* Au4SnSb [P4mm]: HSE06 (remark: doubtful: it relaxed to a cell whose proportions differ from the given one's by over 8%) volume of the conventional unit cell 124.7 Å³, number of formula units Z 1, volume per atom 20.79 Å³
* Tb₃Mg₅Ni₄H₁₆ [R3]: r2SCAN unit cell volume (hexagonal axes, Z = 3) 863.5 Å³
* InGa₂Al₂Sb₅ [R3m]: PBE cell volume (hexagonal axes) 946.3 Å³, number of atoms in the cell 30
* C₅H₁₁IN₂OS [P1̄]: r2SCAN+rVV10 volume of the unit cell 457.8 Å³, number of formula units Z 2, volume per atom 10.90 Å³
* NbMoN₂I₂ [P6̄m2]: PBE+D3(BJ) cell volume V 101.7 Å³, number of atoms in the cell 6
* VCo₃ [Pm3̄m]: WC volume of the unit cell 41.99 Å³, number of formula units Z 1
* Li2Zn3S4 [P-43m]: PBE unit cell volume 170.5 Å³, number of formula units Z 1
* CsTlK₂I₄ [P2/m]: LDA cell volume (Z = 1) 338.1 Å³, volume per atom 42.27 Å³
* Hf2N2S [P-3m1]: PBEsol unit cell volume (Z = 1) 69.38 Å³, volume per atom 13.88 Å³
* Ta₄Mo₃ [P6/mmm]: HSE12 volume of the unit cell (Z = 1) 121.4 Å³
* NiIrSe₄ [P2/m]: r2SCAN+rVV10 unit cell volume (6 atoms) 113.9 Å³
* Ag4Cd2Ge2SeSTe6 [Pm]: r2SCAN volume of the unit cell 484.3 Å³, number of formula units Z 1
* Zr₆AlN [R3̄]: PET-OMAD-S (machine-learned potential) volume of the conventional unit cell (hexagonal axes, 24 atoms) 462.9 Å³
* HfAlSi [Cmcm]: r2SCAN volume of the conventional unit cell (12 atoms) 196.9 Å³
* CoFe [Pm3̄m]: PBEsol conventional cell volume 21.89 Å³, number of formula units Z 1
* BaBe₂Sb₂ [I4/mmm]: SCAN unit-cell volume (10 atoms) 243.6 Å³
* V₂Sn [I4/mmm]: r2SCAN unit cell volume (Z = 2) 94.24 Å³, volume per atom 15.71 Å³
* B2 LaAg: PBE unit-cell volume 56.24 Å³, number of formula units Z 1
* Mn₅Si₃B [P6₃/mcm]: r2SCAN cell volume 205.4 Å³, number of formula units Z 2
* η2-AlCu: PET-MAD-S 1.6 (machine-learned potential) volume of the unit cell (Z = 10) 273.7 Å³
* La₂TaSbO₈ [Cm]: PET-OMAD-S+D3(BJ) (machine-learned potential) unit cell volume (Z = 2) 330.9 Å³
* Sc₂Mn₃Ru [C2/m]: r2SCAN cell volume (12 atoms) 195.8 Å³, volume per atom 16.32 Å³
* MgNiP₂O₇ [P2₁]: r2SCAN+U volume of the unit cell 263.1 Å³, number of formula units Z 2
* MgGa₂N₂ [R3̄m]: r2SCAN cell volume (hexagonal axes, Z = 3) 174.3 Å³, volume per atom 11.62 Å³
* MgSc2Ru [P4/mmm]: PBEsol unit-cell volume 78.72 Å³, number of atoms in the cell 4, volume per atom 19.68 Å³
* β-LiAl [Fd3̄m]: PW91 unit cell volume (16 atoms) 258.6 Å³, volume per atom 16.16 Å³
* ZrInZn₂ [P4/mmm]: r2SCAN unit cell volume 72.41 Å³, number of atoms in the cell 4
* La₃BiTe₂ [Cmmm]: r2SCAN+rVV10 volume of the unit cell 830.4 Å³, number of atoms in the cell 24, volume per atom 34.60 Å³
* SrTiN₂ [P6̄m2]: SevenNet-l3i5 (machine-learned potential) conventional cell volume 62.82 Å³, number of formula units Z 1
* LiNbO3-type MgTiO₃: MACE-MPA-0 (machine-learned potential) cell volume V (hexagonal axes, Z = 6) 317.9 Å³, volume per atom 10.60 Å³
* ZrTi₃O₈ [I4̄2m]: PET-OMat-S (machine-learned potential) volume of the unit cell 253.4 Å³, number of formula units Z 2, volume per atom 10.56 Å³
* TiO2 [Pna21]: HSE06 unit cell volume 287.0 Å³, number of formula units Z 4